First-principles data

Calculations on Ag2TeSeS2 (space group Cc) with r2SCAN+rVV10 and r2SCAN yield a 44 component of the elastic stiffness tensor in Voigt notation of 10.9 GPa, a 55 component of the elastic stiffness tensor in Voigt notation of 9.4 GPa, a 66 component of the elastic stiffness tensor in Voigt notation of 15.0 GPa, a 15 component of the elastic stiffness tensor in Voigt notation of 2.5 GPa, a 25 component of the elastic stiffness tensor in Voigt notation of 9.3 GPa and a 35 component of the elastic stiffness tensor in Voigt notation of 9.9 GPa. With r2SCAN+U+rVV10, we obtain for MnBaGe2Cl8 (space group P-1) a hole mass m_h at 19 degrees from [110] of 5.2 m_0, a hole mass m_h at 4 degrees from [1−10] of 5.7 m_0 and a c-axis hole mass m_h,c of 20 m_0. With r²SCAN, we obtain for PtLiKF6 (space group P312) (remark: without LO-TO splitting) a highest phonon wavenumber at q = 0 (without LO–TO splitting) of 593 1/cm. With HSE, we obtain for half-Heusler CdNaAs a theoretical E_gap of 0.25 eV. With r2SCAN+rVV10, we obtain for RuMnBr6 (space group C2/m) (-2.4% biaxial strain parallel to (010), zero out-of-plane strain) a DOS within ~0.2 eV of E_F of 0.396 states/eV per atom, a spin polarisation near the Fermi level of -15.99 %, a maximum site-projected spin moment of 4.343 Bohr magnetons, a strain energy E_s of 7.836 meV atom⁻¹ and an avg. in-plane stress (+ = tension) of -1.957 GPa. With r²SCAN, we obtain for In2Ag2MgSr (space group P-3m1) (+4.5% [1-100]/[0001] shear strain) a lowest ω_opt(Γ) (< 0 if imaginary) of 49.88 1/cm. With r2SCAN+rVV10, we obtain for AgCl3 (space group R-3m) an effective hole mass parallel to the ab plane of 1.8 m_0 and a c-axis hole mass m_h,c of 0.98 m_0. With GGA-PBEsol, we obtain for Pb4Se3Te (space group Fmmm) (remark: doubtful: the gap is so narrow that the bands may be crossed or inverted) a theoretical E_gap of 0.08 eV. Calculations on Si0.87Al0.13O1.36N0.384 glass with r2SCAN+rVV10 (remark: a learned potential made the glass) yield a mass density ρ_m of 2.52 g/cm³. With GGA-PBEsol, we obtain for MnLaGe (space group P4/nmm) a bulk resistivity at room temperature of 120.0 μΩ·cm. With r²SCAN, we obtain for InZn4Ba2Ge3 (space group P-4m2) a 5p-projected electron count per In site in the occupied bands of 2.7, a normalized first moment of the occupied In 5p projected density of states about E_F of -2.80 eV, a 4s-projected electron count per Ge site in the occupied bands of 1.7, a normalized first moment of the occupied Ge 4s projected density of states about E_F of -8.32 eV, a 4p-projected electron count per Ge site in the occupied bands of 3.9 and a normalized first moment of the occupied Ge 4p projected density of states about E_F of -2.45 eV. Calculations on KCu3O10As2 (space group C2/m) with r²SCAN yield an electron effective mass for density of states calculations of 1.5 m_0, an electron effective density of states (Nc) at 300 K of 4.6e+19 per cm³, a CB1–CB2 separation within the CBM spin channel of 0.52 eV, an exchange splitting between the conduction band minima of the two spin channels of 0.11 eV, an effective hole mass of 4.4 m_0 and a hole density-of-states effective mass of 4.5 m_0. Calculations on MoYSr2O6 (space group C2/m) with r2SCAN+U yield a modulus of elasticity in shear of 62.0 GPa, a Young's modulus of 163 GPa, a Poisson coefficient of 0.31, a crystallographic density D_x of 5.42 g/cm³, a modulus of hydrostatic compression of 146 GPa and a universal elastic anisotropy (A_U) of 0.61. Calculations on Sr2IrAl3 (space group P63/mmc) with r²SCAN yield a g(E_F) of 0.51 per eV per atom. Calculations on Cu2OSe (space group Cmcm) with r²SCAN yield an average partial charge on copper by Bader partitioning of 0.80 e, an average partial charge on oxygen by Bader partitioning of -1.10 e and an average partial charge on selenium by Bader partitioning of -0.49 e. Calculations on Al2Ga2AsSb3 (space group P3m1) (ε_biax = +2% in the (11-20) plane) with GGA-PBEsol yield a volume of 28.2 Å3/atom.